First-principles data

compound	space group	system	theory	remark	result
trigonal K2Zr(PO4)2	P-3	-	HSE06 hybrid DFT	-	calculated energy band gap 6.6 eV
melt-quenched amorphous (SiO2)0.701(Al2O3)0.169(K2O)0.13	-	-	r2SCAN meta-GGA	a learned potential made the glass	static relative permittivity 5.885
Zn2SnGeP4	I-4	-	HSE06 with spin–orbit coupling	-	ratio of electrical conductivity to relaxation time at 900 K without doping 0.00011 ×10¹⁸ per Ω m s
trigonal CdHg5S4Te2	P3m1	+3% uniaxial deformation along [11-20], cell otherwise fixed	Stillinger-Weber (force field)	-	strain energy per atom 5.853 meV atom⁻¹; σ_uniaxial (tensile > 0) 2.268 GPa